First-principles data

When wurtzite AlP (+2% isotropic strain within the (0001) plane) is calculated with DFT-LDA, the atomic volume is 20.6 Å^3/atom.